When V2CoGe (space group #11) is calculated with r²SCAN, the maximum sphere-projected spin moment is 1.43 μ_B.
When BaSrNbWO6 (space group #216) is calculated with r2SCAN+U, the electron effective mass m* is 0.69 m₀.
We ran r²SCAN on Y2AgGa3 (space group #69) and found that its Fermi-level density of states is 0.48 per eV per atom.
When Sb substituting for Ge (Sb_Ge) in Mg3PtAl3Ge2 (space group #189) (1 out of 6) is calculated with LAK, the N(E) within ~0.4 eV of E_F is 0.151 states/eV per atom.
We ran r²SCAN on Zr6AuC4 (space group #63) and found that its avg. Bader vol. (Zr) is 13.3 Å^3, its avg. Bader vol. (Au) is 28.6 Å^3 and its avg. Bader vol. (C) is 15.2 Å^3.
We ran HSE on CaMgSe2 (space group P-4m2) and found that its theoretical band gap is 3.51 eV.
We ran r2SCAN+rVV10 on the BaI2(100)/SrTiO3(100) interface and found that its work of separation W_sep is 0.508 J m-2, its shortest interfacial contact distance is 2.80 Å and its interface dipole barrier is 1.46 eV.
We ran r2SCAN+rVV10 on Hg2ZnTe3 (space group #9) and found that its number of electrons in occupied 5p states per Te atom is 4.9 and its Te 5p-band center vs. VBM (occupied states) is -2.50 eV.
We ran r2SCAN+rVV10 on TeSe (space group #70) and found that its number of electrons in occupied 5s states per Te atom is 1.9, its Te 5s-band center vs. VBM (occupied states) is -11.23 eV, its number of electrons in occupied 5p states per Te atom is 3.9, its Te 5p-band center vs. VBM (occupied states) is -2.87 eV, its number of electrons in occupied 4p states per Se atom is 4.3 and its Se 4p-band center vs. VBM (occupied states) is -3.18 eV.
We ran r²SCAN on K3NaP2O6F2 (space group #164) and found that its optical permittivity ε_opt is 2.19, its ionic permittivity is 3.62, its n is 1.48, its birefringence is 0.020, its normal-incidence reflectivity from ε_∞ is 0.037 and its electronic polarizability α_e is 14.1 Å³ per formula unit.
When CaRhIr2B2 (space group #65) is calculated with r²SCAN, the ρλ figure of merit along the worst transport axis is 23.2 ×10⁻¹⁶ Ω m².
When CaPd2F11 (space group #140) is calculated with r²SCAN, the shear modulus G is 26.2 GPa, the Young's modulus of elasticity is 68.4 GPa, the Poisson's ratio (μ) is 0.31, the volumetric mass density is 3.91 g/cc, the incompressibility K is 58.1 GPa and the elastic anisotropy index Aᵁ is 0.35.